Calculated properties

According to LDA, B2 RhAl [Pm$\bar{3}$m] has a unit cell volume (2 atoms) of 25.77 Å³.
At the Tersoff (force field) level, Ge [P4$_{3}$2$_{1}$2] shows a unit cell volume of 261.4 Å³ and a number of atoms in the cell of 12.